Computed values

crystal	space group	system	method	remark	result
In0.1875Ga0.8125As/AlP on GaAs(001)	-	-	HSE06 + SOC	-	conduction band offset (AlP relative to In0.1875Ga0.8125As) -0.142 eV; valence band offset (In0.1875Ga0.8125As relative to AlP) 0.994 eV; computed Eg(In0.1875Ga0.8125As) 1.03 eV; computed Eg(AlP) 1.89 eV
tetragonal Sn3NiSr	I4mm, #107	-	DFT (PBEsol)	-	ρ(300 K) 20.0 μΩ-cm
tetragonal Ga2InMg	P4/mmm, #123	-	r2SCAN meta-GGA	-	volume 20.1 A^3/atom
TiPt2Se5Te	Cm	-	rVV10	-	lowest optical-branch frequency at the BZ center (negative for an imaginary mode) 36.55 cm^-1
orthorhombic LiTmO2 (lithium thulium oxide)	Pnma, #62	-	r2SCAN meta-GGA	-	nearest-neighbour bond length d(Li–O) 1.90 Å; nearest-neighbour bond length d(Tm–O) 2.16 Å
amorphous Al69Zr16Ti10Hf5 oxide	-	-	r2SCAN+rVV10	a learned potential made the glass; this method failed its lab check; its conductivities tend to be low	Allen-Feldman thermal conductivity at room temperature 1.22 W/m-K; thermal diffusivity α at room temperature 0.481 mm²/s
hexagonal AlGaZr4C2	P-6m2, #187	-	r2SCAN meta-GGA	-	Zr 4d contribution to N(EF) in states per eV per Zr atom 0.46; Ga 4s contribution to N(EF) in states per eV per Ga atom 0.025; Ga 4p contribution to N(EF) in states per eV per Ga atom 0.16; Al 3p contribution to N(EF) in states per eV per Al atom 0.15; C 2p contribution to N(EF) in states per eV per C atom 0.036
hexagonal NiMgP	P63/mmc, #194	As replacing P, sublattice concentration 1/8	TPSS	-	electronic DOS in a window of about ±0.4 eV centered on the Fermi energy 0.479 states/eV per atom
CaScIr	P4/nmm	-	r2SCAN meta-GGA	-	E_form -0.69 eV per atom
orthorhombic SrGdO4B	Pnma, #62	-	r2SCAN meta-GGA	-	volume 14.1 A^3/atom
ScIn4N5	I-4m2	-	r2SCAN meta-GGA	-	lowest optical-branch frequency at the BZ center (negative for an imaginary mode) 77.60 cm^-1; average lattice thermal conductivity at room temperature 51.49 W/m-K; κL (⊥ c, 300 K) 61.55 W/m-K; mean κ_lat of the monoisotopic crystal at room temperature 51.83 W/m-K
orthorhombic dimolybdenum carbide	-	-	PET-OMATPES (a learned potential that was trained on r2SCAN), at its own relaxed structure and not DFT's	-	volume 12.4 A^3/atom
Sr2Cu2ScAlN2	Imma	-	BLYP	-	electronic DOS in a window of about ±0.4 eV centered on the Fermi energy 0.256 states/eV per atom
Th2CoB10	Pbam	-	r2SCAN meta-GGA	-	colour parameter L* 67; a* (CIELAB colour) 1; CIE b* -1; C* 1
tetragonal Al2RhNiCo2Mn2	P-4m2, #115	-	r2SCAN meta-GGA	-	electronic density of states at the Fermi level N(EF) 0.30 per eV per atom
orthorhombic InAg2Ba3	Cmmm, #65	-	r2SCAN meta-GGA	-	Ba 5d contribution to N(EF) in states per eV per Ba atom 0.67; Ag 4d contribution to N(EF) in states per eV per Ag atom 0.022; In 5s contribution to N(EF) in states per eV per In atom 0.037; In 5p contribution to N(EF) in states per eV per In atom 0.81
hexagonal Sn3Ca5	P63/mcm, #193	recoil-free γ-ray resonance absorption by tin-119	r2SCAN meta-GGA	-	δ(Sn) relative to CaSnO3 or SnO2 1.97 mm/s; Sn quadrupole splitting -1.76 mm/s; principal EFG component Vzz at the Sn site 20.0 ×10²¹ V/m²; Sn quadrupolar asymmetry parameter ηQ 0.64
ScAl4AgSe8	R3m	-	HSE06 hybrid DFT	-	volume 22.6 A^3/atom
SiCl3F	Pnma	-	HSE06 hybrid DFT	-	computed smallest direct gap 7.36 eV; computed Eg^SOC 7.32 eV
Mg3ZnTe4	P-43m	start: r²SCAN	GW (G0W0@r2SCAN)	-	computed band gap Eg 3.48 eV
monoclinic Y2CeRb2S6	C2/m, #12	-	r2SCAN+rVV10	-	principal EFG component Vzz at the Rb site -5.41 ×10²¹ V/m²; Rb quadrupolar asymmetry parameter ηQ 0.04; abs(CQ) for Rb 17.5 MHz; highest zero-field quadrupole resonance frequency of the Rb nuclei 8.74 MHz; principal EFG component Vzz at the Ce site 7.19 ×10²¹ V/m²; Ce quadrupolar asymmetry parameter ηQ 0.07
triclinic Zr7PdSrO16	P1, #1	treated as non-magnetic	r2SCAN0	-	E_form -3.48 eV per atom
monoclinic MoWNb3	C2/m, #12	-	r2SCAN meta-GGA	-	400–700 nm absorption cross section per volume of a sphere in water in the small-particle limit 11 μm²/μm³; 700–1350 nm absorption cross section per volume of a sphere in water in the small-particle limit 4.1 μm²/μm³
tetragonal SnCd2SiP4	I-4, #82	temp. 600 K	r2SCAN meta-GGA	-	cubic force at classical thermal amplitudes (% of harmonic) 24; % of heat-carrying phonon scattering from 4ph processes 21; percentage of κ_lat carried by phonon coherences 2